DFT results

formula, theory, supersaturation [eV]
1100 °C-grown diamond (C) Be-doped to 10^17.4 cm⁻³, VASP (PBEsol), 3.26